First-principles data

Within DFT (PBEsol), a cadmium atom occupying an aluminum lattice site in Sc2Pd3Al in P-3m1 (1/8 substitution) is found to have a N(E) within ~0.4 eV of EF of 0.568 states/eV per atom. Within DFT (r2SCAN), SrMg in Pm-3m is found to have a CIE L* of 82, an a* value of -6, a yellowness (b*) of 2 and a chroma (C*ab) of 7. Ca4BiTe2I (1 0 0) in I4/mmm (12.7 Å thick) was studied in hybrid DFT (HSE06), where its average nearest-neighbor distance equals 3.137 Å, its vertical distance between the film's topmost and bottommost nuclei equals 10.03 Å and its min. internuclear distance equals 3.067 Å. Within r2SCAN+rVV10, rock-salt LaSb in Fm-3m is found to have a root-mean-square displacement of La along one axis at 0 K of 0.036 Å and a root-mean-square displacement of Sb along one axis at 0 K of 0.038 Å. Tl2NbO3F in I4mm (uniaxially strained by -0.5% along [100]) was studied in DFT (PBEsol), where its atomic volume equals 17 Å3/atom. A dysprosium atom occupying a magnesium lattice site in Mg2VN3 in Cmc21 was studied in hybrid DFT (HSE06) (remark: further charges may be stable; 4f levels left out), where its donor level (0/+) above Ev equals 2.36 eV and its donor level (0/+) below Ec equals 0.70 eV. La4RhIn in C2/c was studied in hybrid DFT (HSE06), where its N(E) within ~0.4 eV of EF equals 0.781 states/eV per atom. The (111) surface of Fe3B2 in P4/mbm was studied in DFT (r2SCAN), where its specific surface energy equals 2.9 J/m2. W3O5 in C2/m was studied in DFT (r2SCAN), where its atomic volume equals 13 Å3/atom. PtCu3 in C2/m was studied in DFT (r2SCAN), where its mass density equals 12.73 g/cm3, its average nearest-neighbor distance equals 2.551 Å, its lattice constant a equals 8.590 Å, its lattice constant b equals 2.739 Å, its unit cell dimension c equals 4.388 Å and its conventional-cell β equals 103.0 deg. Within r2SCAN with HSE06 band edges, a sulfur atom occupying an arsenic lattice site in Sr2Zn2As3 in C2/m (4i site at (0.35, 0, 0.71), under the growth conditions most favorable for the defect) is found to have a formation energy ΔEf with the Fermi level at the center of the bandgap of 1.51 eV. Within SevenNet-l3i5 (machine-learned potential), NbRhNi2 in Pmmn is found to have an atomic volume of 13 Å3/atom.